{"formula": "NiO5SrY2", "sg": "Immm, #71", "xc": "r2SCAN+U", "cell volume V [Å³]": 238.7, "number of atoms in the cell": 18, "volume per atom [Å³]": 13.26}
{"formula": "FrLi3S2", "sg": "P-3m1, #164", "xc": "PBEsol", "cell volume V [Å³]": 191.9, "number of atoms in the cell": 6}
{"formula": "Ta2NbRu", "sg": "Fm-3m", "xc": "r2SCAN", "cell volume V (16 atoms) [Å³]": 265.1}
{"formula": "La5Mo2O12", "sg": "C2/m, #12", "xc": "r2SCAN", "cell volume V [Å³]": 581.0, "number of formula units Z": 2}
{"formula": "GeIn2Na2Se6", "sg": "Cc, #9", "xc": "optB86b-vdW", "cell volume V (44 atoms) [Å³]": 1265, "volume per atom [Å³]": 28.76}
{"formula": "Pd2PtSb4", "sg": "C2/m", "xc": "r2SCAN", "cell volume V [Å³]": 310.1, "number of atoms in the cell": 14}
{"formula": "Ba2BiO8Sb3", "sg": "Cm, #8", "xc": "rev-vdW-DF2", "cell volume V [Å³]": 571.8, "number of atoms in the cell": 28}
{"formula": "Al4O12Ti3", "sg": "C2/m, #12", "xc": "HSE06", "cell volume V (Z = 2) [Å³]": 389.5, "volume per atom [Å³]": 10.25}
{"formula": "LaS3Sc", "sg": "Cmcm, #63", "xc": "r2SCAN", "cell volume V [Å³]": 446.0, "number of formula units Z": 4}
{"formula": "HfNbO6Pb2", "sg": "P4/mmm, #123", "xc": "PBEsol", "cell volume V (Z = 1) [Å³]": 135.9}
{"formula": "AlInN2", "sg": "P3m1, #156", "xc": "PET-OMat-S+D3(BJ) (machine-learned potential)", "cell volume V [Å³]": 51.86, "number of formula units Z": 1}
{"formula": "HfZrSe3Te", "sg": "P3m1", "xc": "r2SCAN+rVV10", "cell volume V [Å³]": 160.6, "number of formula units Z": 1}
{"formula": "AsNbO4", "sg": "P-1", "xc": "r2SCAN+D3(BJ)", "cell volume V [Å³]": 163.2, "number of atoms in the cell": 12}
{"formula": "CdMn2O6U", "sg": "R3, #146", "xc": "r2SCAN+U+rVV10", "cell volume V (hexagonal axes) [Å³]": 387.9, "number of formula units Z": 3}
{"formula": "Ga3Al2Sb5", "sg": "C2", "xc": "PBEsol", "cell volume V [Å³]": 575.8, "number of formula units Z": 2}
{"formula": "Si5Sn3", "sg": "P-43m, #215", "xc": "PBEsol", "cell volume V [Å³]": 200.2, "number of formula units Z": 1}
{"formula": "As2Ga2MgO7", "sg": "R32, #155", "xc": "MACE-MPA-0 (machine-learned potential)", "cell volume V (hexagonal axes, Z = 3) [Å³]": 517.8, "volume per atom [Å³]": 14.38}
{"formula": "BaGaHSi", "sg": "R3m, #160", "xc": "HSE06+D3", "cell volume V (hexagonal axes, 12 atoms) [Å³]": 247.7}
{"formula": "GeS3Sn2", "sg": "Cm, #8", "xc": "LDA", "cell volume V [Å³]": 261.6, "number of formula units Z": 2, "volume per atom [Å³]": 21.80}
{"formula": "Nb2Ti2BiSb", "sg": "I4mm", "xc": "r2SCAN", "cell volume V [Å³]": 248.3, "number of atoms in the cell": 12}
{"formula": "CdGeO5Si", "sg": "C2/c, #15", "xc": "r2SCAN", "cell volume V (32 atoms) [Å³]": 337.8}
{"formula": "Ru2Ta", "sg": "P63/mmc, #194", "xc": "optPBE-vdW", "cell volume V (6 atoms) [Å³]": 92.50}
{"formula": "Au", "xc": "HSE06", "cell volume V [Å³]": 70.25, "number of atoms in the cell": 4}
{"formula": "Ag2Pd5", "sg": "C2/c, #15", "xc": "PET-OMat-S (machine-learned potential)", "cell volume V (Z = 4) [Å³]": 448.1}
{"formula": "AsBaCu", "sg": "P63/mmc, #194", "xc": "r2SCAN+rVV10", "cell volume V [Å³]": 148.2, "number of formula units Z": 2}
{"formula": "mcbirneyite (Cu3O8V2)", "xc": "r2SCAN+U+rVV10", "cell volume V (Z = 1) [Å³]": 152.0, "volume per atom [Å³]": 11.69}
{"formula": "Ba2TiSnO6", "sg": "Fm-3m", "xc": "PBEsol+U", "cell volume V (Z = 4) [Å³]": 541.8}
{"formula": "AuO6ScZr2", "sg": "Pmm2, #25", "xc": "PBEsol", "cell volume V (Z = 1) [Å³]": 140.4, "volume per atom [Å³]": 14.04}
{"formula": "O4TiV", "sg": "I-4m2, #119", "xc": "PBEsol", "cell volume V [Å³]": 131.4, "number of atoms in the cell": 12}
{"formula": "Sc10Sb5As3Se2", "sg": "Pm", "xc": "PBEsol", "cell volume V [Å³]": 441.9, "number of formula units Z": 1, "volume per atom [Å³]": 22.09}
{"formula": "Al5CoNbTi", "sg": "P4/mmm, #123", "xc": "SevenNet-l3i5 (machine-learned potential)", "cell volume V [Å³]": 122.2, "number of atoms in the cell": 8}
{"formula": "Cd2GeO6Si", "sg": "R3, #146", "xc": "PET-OMat-S (machine-learned potential)", "cell volume V (hexagonal axes) [Å³]": 339.7, "number of formula units Z": 3}